First-principles data

| crystal | space group | theory | remark | result |
|---|---|---|---|---|
| InGaSeTe | P63mc | rVV10 | - | unit cell volume (8 atoms) 250.5 Å³ |
| ordered Sn0.5Si2.5As4 | Pm | PET-MAD-S 1.6 (machine-learned potential) | - | volume of the conventional unit cell 339.0 Å³; number of atoms in the cell 14; volume per atom 24.21 Å³ |
| Fe2P-type Pt2Ge | P-62m | PBE0 | - | cell volume V (9 atoms) 137.7 Å³ |
| HgZn3S2Se2 | Pmm2 | GGA-PBEsol | - | conventional cell volume 177.4 Å³; number of atoms in the cell 8 |
| scandium niobate (ScNbO4) | P21/c | GGA-PBEsol | - | unit cell volume 141.3 Å³; number of formula units Z 2 |
| Mn16GeSi15O48 | P1 | r2SCAN+U | - | cell volume V 921.6 Å³; number of formula units Z 1 |
| Ta4Ru5Al | P4/mmm | PET-OMat-S (machine-learned potential) | - | unit cell volume (Z = 1) 155.0 Å³; volume per atom 15.50 Å³ |
| HfNb2C2 | P-3m1 | r²SCAN | - | unit cell volume (5 atoms) 67.80 Å³; volume per atom 13.56 Å³ |
| rock salt titanium carbide | - | r²SCAN | - | conventional cell volume (8 atoms) 81.04 Å³ |
| HfAu | P4/nmm | optB86b-vdW | - | cell volume 76.48 Å³; number of atoms in the cell 4 |
| HfHgO3 | R32 | MACE-MPA-0 (machine-learned potential) | - | unit-cell volume (hexagonal axes, 30 atoms) 464.2 Å³; volume per atom 15.47 Å³ |
| TiTaCoAl3 | Amm2 | GGA-PBEsol | - | cell volume V (12 atoms) 175.4 Å³; volume per atom 14.62 Å³ |
| MgZnScAl3O8 | R3m | rigid-ion Morse (force field) | - | cell volume (hexagonal axes, Z = 3) 422.0 Å³ |
| CSi3 | P3m1 | Tersoff (force field) | - | unit cell volume 57.82 Å³; number of formula units Z 1; volume per atom 14.46 Å³ |
| ordered Rb0.5K0.5Te | P63/mmc | r2SCAN+rVV10 | - | conventional cell volume (8 atoms) 349.8 Å³; volume per atom 43.73 Å³ |
| BAl2P3 | Imm2 | GGA-PBEsol | - | unit-cell volume 206.1 Å³; number of atoms in the cell 12 |
| Zn2Sn2SbP3 | C2 | HSE | - | volume of the unit cell 395.8 Å³; number of formula units Z 2 |
| BaNiBr6 | R-3m | r²SCAN | - | unit cell volume (hexagonal axes) 702.2 Å³; number of atoms in the cell 24 |
| IrNiGe | P4/nmm | r2SCAN+rVV10 | - | unit-cell volume 78.17 Å³; number of atoms in the cell 6 |
| InSbAlAs3 | Imm2 | PET-OMAD-S (machine-learned potential) | - | unit cell volume 336.3 Å³; number of formula units Z 2 |
| Ta2W3Ti2 | R-3m | BEEF-vdW | - | unit cell volume (hexagonal axes) 351.9 Å³; number of formula units Z 3 |
| MgTi4Co5 | P4/mmm | r²SCAN | doubtful | conventional cell volume (10 atoms) 134.6 Å³ |
| YScGe2 | Pm | HSE12 | - | unit cell volume (4 atoms) 83.28 Å³ |
| NiSc2NpO8 | C2/m | r2SCAN+U | - | cell volume 289.4 Å³; number of atoms in the cell 24 |